Compound & Space group & System & Functional & Remark & Result \\
\hline
KLiO & Cmce & mobile electrons & HSE06+SOC & - & max. power factor/τ (T = 300 K) 2.9 ×10¹⁰ W/(m K² s); max. power factor/τ (T = 600 K) 8.0 ×10¹⁰ W/(m K² s); max. power factor/τ (T = 900 K) 14 ×10¹⁰ W/(m K² s) \\
BiAsSe₃ & R3m & p-type carriers & r2SCAN+SOC & The undoped crystal's own electrons and holes change the coefficient by 10 μV/K or more up to 10¹⁹ per cm³ at 600 K and up to 10²⁰ at 900 K, and the second set's often at heavier doping and lower temperature too. Those values, of which some even have their sign reversed, hang on the gap, and on giving electrons and holes the same relaxation time. r2SCAN usually makes a gap too narrow. HSE06 gives these bands a gap of 0.46 eV & S (600 K, doping 1e+19 cm⁻³) 411 uV/K; S (600 K, doping 1e+20 cm⁻³) 255 uV/K; S (600 K, doping 1e+21 cm⁻³) 93 uV/K \\
Cr₇Ga & I4/mmm & - & LDA & - & D(E) averaged from about 0.2 eV below to about 0.2 eV above E_F 0.853 states/eV per atom; maximum spin magnetic moment on a single atom 0.000 μ_B \\
zinc-blende GaAs & F-43m & Cu on Ga's site next to Mg on Ga's site & HSE06 & shallow levels aren't counted & highest stable charge state -1 e; q_min (most negative stable charge) -3 e \\
K3NaTh2O6 & C2/c & N on O's site, site 8f at 0.15 0.27 0.65 & r2SCAN with HSE06 band edges & - & N_unpaired (q = +1) 2; N_unpaired (q = 0) 1; N_unpaired (q = -1) 0.00 \\
Ni₂CuGa & I4̄m2 & - & HSE06 & - & D(E) averaged from about 0.2 eV below to about 0.2 eV above E_F 0.338 states/eV per atom; Fermi velocity averaged over the Fermi surface 7.773 10⁵ m/s \\
Ba2LaAg5Se6 & C2/m & electrons & r2SCAN+SOC & - & S (900 K, doping 1e+18 cm⁻³) -617 uV/K; S (900 K, doping 1e+19 cm⁻³) -419 uV/K; S (900 K, doping 1e+20 cm⁻³) -224 uV/K; S (900 K, doping 1e+21 cm⁻³) -65 uV/K \\
SrAg₂Te₂ & P3̄m1 & - & N12 & - & hole effective mass (harmonic mean over directions) 0.194 m_e \\
Fe₄Ga₄SiGe & C2/m & - & PBEsol+SOC & not the ground state & D(E) averaged from about 0.4 eV below to about 0.4 eV above E_F 0.809 states/eV per atom; maximum spin magnetic moment on a single atom 1.607 μ_B; magnitude of the largest atomic orbital magnetic moment 0.065 μ_B \\
LaNiO₂(O₂) & P1̄ & - & r2SCAN & - & highest magnetic moment on any atom 0.77 μ_B; magnetic polarization J 0.00 T; energy of the lowest non-ferromagnetic order relative to the ferromagnetic state -7 meV per magnetic atom \\
BaSrAg₂Te₂F₂ & P4mm & lithium on the strontium site & r2SCAN with HSE06 band edges & - & (0/-) defect level above the top of the valence band 0.07 eV; (0/-) defect level below the bottom of the conduction band 2.22 eV \\
Mg₂GaPN₄ & Pmn2₁ & - & r2SCAN & - & switching energy barrier ΔE (upper limit) 336 meV per atom; upper bound on the ideal switching field 65.3 MV/cm; energy of the nonpolar reference structure relative to the polar phase 336 meV per atom \\
glassy Si-Ca-O-N (cation ratio Si:Ca = 62:38, N/(N+O) = 0.18) & - & - & r2SCAN+rVV10 & a learned potential made the glass & mean Born effective charge of calcium 2.37 e; mean Born effective charge of nitrogen -2.16 e; mean Born effective charge of oxygen -1.84 e; mean Born effective charge of silicon 3.10 e \\
KLu(C₂O₄)₂·4H₂O & I4₁/a & - & r2SCAN+rVV10 & - & calculated band gap 3.93 eV \\
olivine-type Mg₂SiS₄ & - & sulfur on the silicon site, Δμ at the growth limit of lowest defect ΔH_f & r2SCAN with HSE06 band edges & - & E_f(q = -4, E_F = E_VBM) 14.06 eV \\
RbBe₂MoF₈ & R3̄ & - & r2SCAN+U & - & hull distance 5 meV per atom; mass density 3.46 g/cc \\
C12H16N4Na & C2/c & - & r2SCAN+rVV10 & - & energy offset ΔE to the next same-spin valence band 0.00 eV \\
CaPd₃O₆ & Cmmm & - & r2SCAN & - & hole effective mass along the c axis 0.61 m_e; m*_h,b 14 m_e; hole effective mass along [100] 19 m_e \\
CaPb₂UO₆ & P2₁/c & - & r2SCAN & - & bulk elastic modulus 54 GPa \\
Cl & Cmce & at 6 GPa & rev-vdW-DF2 & - & min. optical phonon freq. at Γ (imag. as negative) 64.96 cm^-1 \\
Ag₄PdF₅ & I4/m & - & r2SCAN & - & magnetic moment per atom 0.00 μB/atom \\
AuAg₂ & C2/m & - & OFR2 & - & average volume per atom 16.9 Å³ per atom \\
Cs₂PbTe₂ & Ibam & - & GW (G0W0@r2SCAN) & - & calculated minimum vertical band gap 2.616 eV \\
huntite-type YGa3(BO3)4 & R32 & - & r2SCAN & - & in-plane (ab) electron effective mass 0.59 m_e; electron mass parallel to the c-axis 0.66 m_e \\